First-principles data

With DFT (r2SCAN), we obtain for monoclinic VW2Al8 (C2/m) a magnetic moment of 0.9 μB per formula unit.
With DFT (r2SCAN), we obtain for tetragonal YCoSi (P4/nmm) a magnetic moment of 0.26 μB per formula unit.
Calculations on monoclinic SrCrF6 (C2/m) with r2SCAN+U (remark: the magnetic order is undecided) yield a magnetic moment of 2.0 μB per formula unit.
Calculations on rhombohedral CaIn2As2 (R-3m) with r2SCAN+rVV10 yield a magnetic moment of 0.00 μB per formula unit.